Q: What does r²SCAN give for a (11-20) slab of hexagonal gadolinium scandate (#194) (terminated by GdScO3 over GdScO3)?
A: The surface energy is 1.3 J/m².

Task: estimate the SevenNet-l3i5 (machine-learned potential) result for the (100) surface of Sc4Ga2O (I4/mmm) (4.2 Å film).
Answer: surface energy 1.1 J/m²

Task: estimate the r²SCAN result for a (0001) slab of hexagonal Ga3CuAc2 (#191).
Answer: surface energy 1.2 J/m²

Task: estimate the r²SCAN result for a (100) slab of tetragonal IrFeO4 (#109).
Answer: surface energy 1.2 J/m²

Task: estimate the GGA-PBEsol result for a (101) slab of tetragonal Co4LaCaGe4 (#123) (11.1 Å thick).
Answer: surface energy 1.6 J/m²

Task: estimate the r2SCAN+SOC result for a (10-10) slab of hexagonal SnRhLa (#189) (6.4 Å thick) (remark: doubtful: it includes the strain energy of another functional's geometry).
Answer: surface energy 1.1 J/m²

Q: What does GGA-PBEsol give for a (100) slab of tetragonal Co3W (#139) (3.6 Å thick)?
A: The surface energy is 3.4 J/m².

Task: estimate the r²SCAN result for the (100) surface of Pd6CuAs (I4/mmm) (10.1 Å film).
Answer: surface energy 1.4 J/m²